{"compound": "alpha-quartz SiO2", "space_group": "P3221", "system": "S on O's site next to interstitial Na", "method": "HSE06", "remark": "the host may rearrange around Na_i(-1)", "E_bind (positive means attraction) for n-type limit, E_F = E_c [eV]": 1.10}
{"compound": "CaBeSbH", "space_group": "P3m1", "method": "PBEsol", "Debye temperature Θ_D from the average sound velocity [K]": 410.7}
{"compound": "TaMnLaSrO6", "space_group": "No. 7", "method": "r²SCAN+U", "modulus of rigidity [GPa]": 66, "modulus of elasticity [GPa]": 172}
{"compound": "F-43m SiGe(110) on Fm-3m Ar(111), fit 2", "method": "r²SCAN+rVV10 with HSE06 band edges", "valence band discontinuity ΔE_v (positive if higher in SiGe) [eV]": 6.26, "conduction band discontinuity ΔE_c (positive if higher in SiGe) [eV]": -3.14}
{"compound": "Cu4OF5", "space_group": "No. 13", "method": "r²SCAN+U", "E_above_hull [meV/atom]": 81, "ρ_calc [g/cm3]": 5.26}
{"compound": "Co-Pt-Zn compound CoPt2Zn", "space_group": "No. 65", "method": "r2SCAN", "DOS at E_F [per eV per atom]": 0.42}
{"compound": "Ta-W-Rh compound Ta2WRh", "space_group": "No. 225", "method": "PBEsol+DMFT", "largest long-lived d-shell local moment in the paramagnetic state [Bohr magnetons]": 0.119, "maximum equal-time d-shell moment [Bohr magnetons]": 1.278, "ratio of the quasiparticle effective mass to the band mass": 1.055}
{"compound": "SrNi4B (strontium nickel boride)", "space_group": "No. 191", "method": "r2SCAN", "volume [A^3/atom]": 13}
{"compound": "Y6AgIn5", "space_group": "Cmmm", "method": "r2SCAN", "remark": "metallic, and in good metals electrons carry most of the heat", "ratio of bulk to shear moduli (K/G)": 2.34, "longitudinal sound velocity [km/s]": 3.96, "sound velocity v_T (shear mode) [km/s]": 2.06, "Debye-averaged speed of sound [km/s]": 2.31, "T_D [K]": 232, "minimum lattice contribution to the thermal conductivity [W m-1 K-1]": 0.51}
{"compound": "La2Pt3CuSi4 (lanthanum platinum copper silicide)", "space_group": "No. 115", "system": "(100) facet, terminated by LaPt2Si2 over LaPtCuSi2", "method": "r2SCAN", "E_vac − E_F [eV]": 4.0}
{"compound": "TiSi2 (010) [Cmcm] contact to SrTiO3 (100) [Pm-3m]", "method": "r²SCAN+rVV10 with HSE06 band edges", "remark": "this method failed a lab check: a barrier's change between two metals on one substrate", "electron injection barrier [eV]": 0.338, "hole injection barrier [eV]": 3.00}
{"compound": "CaVO2 (calcium vanadium oxide)", "space_group": "No. 166", "system": "T/K = 600", "method": "r²SCAN+U", "κ_L [W m-1 K-1]": 14, "lattice contribution to thermal conductivity in the isotopically pure limit [W m-1 K-1]": 14, "lattice thermal conductivity at a crystallite size of 100 nm [W m-1 K-1]": 10, "lattice component of thermal diffusivity [mm²/s]": 4.1, "volumetric heat capacity at constant volume [MJ/(m³ K)]": 3.37, "heat-capacity-weighted anharmonic phonon linewidth as a percentage of frequency": 1.8}
{"compound": "La-Y-In compound LaYIn2", "space_group": "No. 225", "method": "r2SCAN", "La 5d electron count per atom (filled states)": 2.4, "mean energy of the filled lanthanum 5d states measured from the Fermi level [eV]": -2.06, "La 4f electron count per atom (filled states)": 0.2, "mean energy of the filled lanthanum 4f states measured from the Fermi level [eV]": -1.04, "Y 4d electron count per atom (filled states)": 1.9, "mean energy of the filled yttrium 4d states measured from the Fermi level [eV]": -1.76}
{"compound": "MgMnGa4Se8 (magnesium manganese gallium selenide)", "space_group": "No. 81", "method": "r²SCAN+rVV10", "main component V_zz of the EFG tensor at Mg [×10²¹ V/m²]": 0.36, "magnesium electric field gradient (EFG) asymmetry parameter": 0.00, "magnitude of C_Q(Mg) [MHz]": 1.72, "highest Mg NQR frequency [MHz]": 0.516, "main component V_zz of the EFG tensor at Mn [×10²¹ V/m²]": 1.37, "manganese electric field gradient (EFG) asymmetry parameter": 0.01}
{"compound": "Y-Pd-Zn compound YPdZn4", "space_group": "No. 63", "method": "r2SCAN", "lightness (L*)": 87, "CIELAB red-green coordinate a*": -1, "colour coordinate b*": 10, "chroma C*": 10}
{"compound": "Y-Zn-Al compound YZn17Al", "space_group": "No. 160", "method": "r2SCAN", "intraband plasma frequency [eV]": 4.60, "root mean square (RMS) electron velocity on the Fermi surface [×10⁵ m/s]": 7.73, "resistivity–mean free path product (ρλ) [×10⁻¹⁶ Ω m²]": 19.4, "smallest intraband plasma frequency [eV]": 4.55, "Drude plasma energy (maximum over directions) [eV]": 4.70, "resistivity × MFP along the best axis [×10⁻¹⁶ Ω m²]": 19.4}